monoclinic sodium yttrium bromide Na3YBr6 (space group P2_1/c)
functional: r²SCAN+rVV10
volume: 28.7 Å³ per atom

ZrSCl (space group P3m1)
functional: r2SCAN
width of the clear window above the lowest plasmon: 0.00 eV
width of the hyperbolic range of photon energy: 1.25 eV
chroma C*: 17
lightness L*: 40
redness a*: 6
yellowness b*: -16